Computed values

According to PBEsol, TiNbPtAl5 [Pmm2] has a unit cell volume (Z = 1) of 123.9 Å³. According to r2SCAN, Eu2RuRh4B4 [Fmmm] has a unit cell volume (44 atoms) of 612.0 Å³ and a volume per atom of 13.91 Å³. According to PBE+D3(BJ), CdZnH2F2 [Cmmm] has a conventional cell volume of 142.6 Å³ and a number of formula units Z of 2. According to PBE, Ag4SbAs [P4mm] has a unit cell volume of 122.5 Å³ and a number of formula units Z of 1. At the LDA level, ordered Sn0.4Ge0.6Se0.8Te0.2 [I4mm] shows a unit cell volume (20 atoms) of 482.0 Å³ and a volume per atom of 24.10 Å³. At the mBEEF level, CrC (chromium monocarbide) [Fm-3m] shows a unit-cell volume (Z = 4) of 70.58 Å³. According to PBEsol, B2 potassium bromide has a conventional cell volume (Z = 1) of 60.99 Å³ and a volume per atom of 30.49 Å³. According to AM05, AlB2-type MgB2 [P6/mmm] has a cell volume V (3 atoms) of 28.42 Å³. According to r2SCAN+rVV10, Ba5Zn3 [P4/mmm] has a volume of the unit cell of 320.2 Å³ and a number of atoms in the cell of 8. According to r2SCAN, Sr2Au6Cd11 [R-3m] has a unit-cell volume (hexagonal axes) of 1245 Å³, a number of formula units Z of 3 and a volume per atom of 21.84 Å³. At the PBE+U level, K2CuNiF6 [P4mm] shows a unit cell volume of 135.7 Å³ and a number of atoms in the cell of 10. According to r2SCAN+rVV10, RbMgP [P4/nmm] has a conventional cell volume (6 atoms) of 157.6 Å³ and a volume per atom of 26.27 Å³.